crystal, space group, functional, remark, result
NiAs-type chromium(II) telluride, "P63/mmc, #194", r2SCAN meta-GGA, -, magnetic moment per formula unit 3.88 μB
BaThSc2OsGeN, "P4/nmm, #129", r2SCAN meta-GGA, -, net magnetic moment 0.00 μB per formula unit
MoPt3P5, "P-3, #147", r2SCAN+rVV10, -, net magnetisation 0.50 μB per formula unit
SrHf7O15, P-1, r2SCAN meta-GGA, -, net magnetic moment 0.00 μB per formula unit
SrFeOSe, "P63mc, #186", r2SCAN+rVV10, -, total magnetic moment 0.00 μB per formula unit
K2YbCuCl6, "Fm-3m, #225", r2SCAN+rVV10, -, total magnetic moment 1.0 μB/formula unit
YFe4Al8, I4/mmm, r2SCAN meta-GGA, -, total magnetic moment per formula unit 7.00 μB
CoPt2Ni, "Cm, #8", DFT (PBEsol), another spin order may be lower, total spin moment 3.23 μB per formula unit
manganese(II) telluride, "Fm-3m, #225", DFT (PBEsol), not the ground state, magnetic moment 4.29 μB per formula unit
NaAc2FeO6, "Fm-3m, #225", r2SCAN meta-GGA, not the ground state, net moment 3.0 μB/formula unit
Y8N7, "Fm-3m, #225", r2SCAN+rVV10, -, magnetic moment 0.00 μB per formula unit
La4PdCu3, Pmm2, DFT (PBEsol), -, magnetic moment 0.00 μB/formula unit
spinel cadmium gallium oxide, "Fd-3m, #227", HSE06 hybrid DFT, -, net moment per formula unit 0.00 μB
HgTe, Pnnm, r2SCAN+rVV10, -, total spin moment 0.00 μB per formula unit
ThHf2Se6, "P-31m, #162", r2SCAN+rVV10, -, net magnetic moment 0.00 μB per formula unit
Cs2LiAuS2, "Cccm, #66", r2SCAN+rVV10, -, net moment 0.00 μB/formula unit
RaBaTi2Se6, "Pmc21, #26", r2SCAN meta-GGA, -, total spin moment 0.00 μB/formula unit
Li2ReBr5Cl, "P1, #1", rVV10, not the ground state, total spin moment per formula unit 3.00 μB
Na2RuCl6, "R-3, #148", OFR2, another spin order may be lower, magnetic moment 2.00 μB/formula unit
Tl2Pb2ZrTe5, "P41, #76", r2SCAN+rVV10, -, net magnetic moment 0.00 μB/formula unit
vanadyl arsenate, "P4/n, #85", r2SCAN+D4, -, total spin moment per formula unit 0.00 μB
CaCo2Zn, "R3m, #160", r2SCAN meta-GGA, -, total magnetic moment per formula unit 2.62 μB
LaPdZn11, C2/m, r2SCAN meta-GGA, -, net magnetic moment 0.00 μB/formula unit
ullmannite-type IrSbSe, "P213, #198", r2SCAN meta-GGA, -, magnetic moment 0.00 μB/formula unit
CsCuSe, "Cmcm, #63", HSE06 hybrid DFT, -, magnetic moment 0.00 μB/formula unit
Tl4RuO4, "C2/m, #12", DFT (PBEsol), another spin order may be lower, total magnetization per formula unit 2.01 μ_B
Mn3Fe2Ni, P3m1, r2SCAN meta-GGA, another spin order may be lower, magnetic moment per formula unit 17.68 μB
chromium diarsenide, "Pnnm, #58", r2SCAN meta-GGA, not the ground state; doubtful: it relaxed to a cell whose proportions differ from the given one's by over 8%, total magnetic moment per formula unit 2.74 μB
Re2SSeTe2, P3m1, r2SCAN+D3(BJ), doubtful; another spin order may be lower, net magnetisation 1.31 μB per formula unit
NaTmO2, R-3m, r2SCAN meta-GGA, 4f moments left out, magnetic moment per formula unit 0.00 μB
MgSc2Te4, Fd-3m, r2SCAN meta-GGA, -, total magnetic moment 0.00 μB/formula unit
V4OF6, "P4/mmm, #123", r2SCAN+U, -, magnetic moment 0.00 μB/formula unit